{"compound": "Rh2Cu", "space_group": "#12", "method": "r²SCAN", "field gradient Vzz (Cu) [×10²¹ V/m²]": 0.59, "field gradient's asymmetry (Cu)": 0.18, "quadrupole coupling size (Cu) [MHz]": 3.15, "highest NQR line (Cu) [MHz]": 1.58}
{"compound": "NaVO2(IO3)2·H2O", "space_group": "P21", "method": "r2SCAN+rVV10", "field gradient Vzz (Na) [×10²¹ V/m²]": 0.31, "field gradient's asymmetry (Na)": 0.68, "quadrupole coupling size (Na) [MHz]": 0.769, "highest NQR line (Na) [MHz]": 0.413, "field gradient Vzz (V) [×10²¹ V/m²]": 4.63, "field gradient's asymmetry (V)": 0.70}
{"compound": "BaSrYBiO6", "space_group": "#16", "method": "r²SCAN", "field gradient Vzz (Y) [×10²¹ V/m²]": 0.50, "field gradient's asymmetry (Y)": 0.90, "field gradient Vzz (Bi) [×10²¹ V/m²]": 0.65, "field gradient's asymmetry (Bi)": 0.63, "quadrupole coupling size (Bi) [MHz]": 6.60, "highest NQR line (Bi) [MHz]": 1.06}
{"compound": "Ba2Ni3CuSi2", "space_group": "P3m1", "method": "r²SCAN", "field gradient Vzz (Cu) [×10²¹ V/m²]": 7.54, "field gradient's asymmetry (Cu)": 0.00, "quadrupole coupling size (Cu) [MHz]": 40.1, "highest NQR line (Cu) [MHz]": 20.1}